DFT results

ScGaMgO4 in R3m by SevenNet-l3i5+D3(BJ) (machine-learned potential) => cell volume (hexagonal axes) 238.6 Å³, number of atoms in the cell 21
Ga4N2PAs in P3m1 by MACE-MPA-0 (machine-learned potential) => unit cell volume 133.5 Å³, number of formula units Z 1
KTaMoO6 in P4bm by r2SCAN+rVV10 => unit cell volume 482.4 Å³, number of formula units Z 4
BaSrIn2 in R3m by WC => conventional cell volume (hexagonal axes) 443.2 Å³, number of formula units Z 3
Sr3Pt in P6322 by r²SCAN => unit cell volume 339.8 Å³, number of formula units Z 2, volume per atom 42.48 Å³
NaCd2InSeS3 in Cm by r²SCAN => cell volume V 429.5 Å³, number of formula units Z 2, volume per atom 26.84 Å³
Li4NbCo3O8 in R-3m by GGA-PBEsol => cell volume V (hexagonal axes) 428.3 Å³, number of formula units Z 3
Sc4InN5 in C2/m by PET-OMat-S+D3(BJ) (machine-learned potential) => volume of the conventional unit cell 230.3 Å³, number of formula units Z 2
CaPbHf2O6 in Imm2 by SG4 => cell volume V (Z = 2) 263.4 Å³
ReMoS3Se in P3m1 by LDA => cell volume 104.7 Å³, number of atoms in the cell 6
Li4Ca4Si2S5 in R-3m by r²SCAN => unit cell volume (hexagonal axes) 880.6 Å³, number of formula units Z 3
MgCo2P2 in Fmmm by MACE-MPA-0 (machine-learned potential) => volume of the unit cell (20 atoms) 253.4 Å³